Cl5Rb (I4/mmm, #139) by r²SCAN+rVV10 -> volume 31.2 Å³/atom
B6EuRe2 (Cmmm, #65) by DFT-PBE -> density 10.33 g/cm³, energy above competing phases 96 meV/atom, cohesive energy 6.47 eV/atom, states at Fermi level 0.24 per eV per atom
famatinite In0.25Ga0.75As by DFT (r2SCAN) -> lattice constant a 5.782 Å, lattice constant c 11.54 Å, density 5.370 g/cm³, mean distance to the nearest neighbour 2.478 Å
gamma-TiAl (P4/mmm), +3% biaxial strain in the (001) plane by EAM (force field) (remark: without LO-TO splitting) -> top optical phonon 403 cm-1
O6ScY3 (R-3, #148) by PBEsol, harmonic -> lowest optical phonon at Γ (negative if imaginary) by PBEsol 105 cm⁻¹, highest phonon at Γ without the LO shift by PBEsol 627 cm⁻¹, lowest phonon among the waves that double the cell (negative if imaginary) by PBEsol 78 cm⁻¹, most imaginary phonon (negative, or 0 if there is none) by PBEsol 0 cm⁻¹, top of the phonon spectrum by PBEsol 649 cm⁻¹, mean phonon frequency by PBEsol 330 cm⁻¹
O4SnTi (I41md, #109) by DFT (r2SCAN) -> electronic permittivity 5.36, lowest optical vibration at Γ 78 cm⁻¹, highest vibration at Γ, with the longitudinal shift 780 cm⁻¹
Rb2B2SeS5 (P21) by DFT-PBEsol -> hole mass (harmonic mean over directions) 1.277 m_e, energy of mixing from RbBSe3 and RbBS3 in the P21/c structure -6.189 meV/atom
GdRu4Sn6 (I-42m, #121) by DFT (r2SCAN) -> density 9.13 g/cm³, cohesive energy 4.76 eV/atom, states at Fermi level 0.59 per eV per atom
PSiTa (P4/nmm, #129) by isotropic Eliashberg theory in PBEsol -> superconducting temperature by isotropic Eliashberg theory 0.0 K
ordered Cd0.25Zn0.75O (P3m1, #156), (11-20) facet, t_film = 8.4 Å by DFT-PBE -> mean distance to the nearest neighbour 1.975 Å, distance between the film's outermost nuclei 7.379 Å, shortest distance between two atoms 1.875 Å
211 MAX phase AlCNb2 by DFT-PBEsol -> volume 14.3 Å³/atom
TeZn (F-43m, #216) by DFT-PBE -> calculated least direct gap 1.07 eV; vs expt.: band gap 2.26 eV (bulk)
BiK2O6Ta (Fm-3m, #225) by r²SCAN+rVV10 -> energy of formation -2.14 eV/atom
As2Ba2Cd2Sb (C2/m, #12) by hybrid DFT (HSE06) -> calculated least direct gap 0.63 eV
AlCNSi (P3m1, #156) by DFT-PBEsol -> mean linear thermal expansion at 300 K in the full quasi-harmonic approximation by PBEsol 2.9 10⁻⁶/K, share of the other modes' expansion at 300 K that stiffening modes cancel, by PBEsol 0.0 %
ordered Mg0.5Cd0.5S (P3m1, #156) by DFT (r2SCAN) -> net moment 0.00 μB/atom